DFT results

At the PBEsol level, tetragonal In2AlAsSb2 (space group I-4m2) shows a conventional cell volume (12 atoms) of 366.6 Å³.

At the r2SCAN+rVV10 level, monoclinic Cs2Cu2NpTe4 (space group C2/m) shows a conventional cell volume of 592.4 Å³ and a number of atoms in the cell of 18.

At the PBE level, cubic Sr4TeO3 (space group Pm-3m) shows a conventional cell volume of 194.9 Å³ and a number of atoms in the cell of 8.

At the r2SCAN level, monoclinic BaAuO2 (space group C2/m) shows a conventional cell volume of 288.8 Å³ and a number of atoms in the cell of 16.

According to PET-MAD-S 1.6 (machine-learned potential), monoclinic Cd3ZnS2Se2 (space group Pm) has a conventional cell volume (8 atoms) of 203.5 Å³.

At the r2SCAN+U level, tetragonal cobalt(II) oxide (CoO) (space group P42/mmc) shows a conventional cell volume (20 atoms) of 237.2 Å³.

According to HSE03, monoclinic TiV5C4N2 (space group C2) has a conventional cell volume of 211.2 Å³, a number of formula units Z of 2 and a volume per atom of 8.801 Å³.

According to r2SCAN, BaMgPb (space group P4/nmm) has a conventional cell volume (6 atoms) of 204.5 Å³.